{"formula": "TaMnCo2Sb2", "sg": "P-4m2, #115", "xc": "DFT (r2SCAN)", "volume of the conventional unit cell [Å³]": 102.9, "number of atoms in the cell": 6, "volume per atom [Å³]": 17.15}
{"formula": "NbSiC2", "sg": "P3m1, #156", "xc": "PET-MAD-S 1.6 (machine-learned potential)", "volume of the conventional unit cell (Z = 2) [Å³]": 97.88, "volume per atom [Å³]": 12.23}
{"formula": "rock salt vanadium nitride", "sg": "Fm-3m, #225", "xc": "vdW-DF-cx", "volume of the conventional unit cell (8 atoms) [Å³]": 68.73, "volume per atom [Å³]": 8.592}
{"formula": "Ba2SrIrO6", "sg": "Fm-3m, #225", "xc": "DFT (r2SCAN)", "volume of the conventional unit cell (Z = 4) [Å³]": 634.2, "volume per atom [Å³]": 15.86}